DFT results

| compound | space group | functional | result |
|---|---|---|---|
| LiMoO2 | P-1 | HSE06 hybrid DFT | unit cell volume (Z = 4) 145.6 Å³ |
| Cu15Sb4SiTe20 | I-4 | r2SCAN meta-GGA | cell volume V (Z = 2) 2193 Å³; volume per atom 27.41 Å³ |
| Hf2InC MAX phase | - | r2SCAN meta-GGA | unit cell volume (8 atoms) 140.7 Å³; volume per atom 17.59 Å³ |
| TaTi3Mo2Pt2 | I4mm | EAM (force field) | unit cell volume (16 atoms) 265.6 Å³ |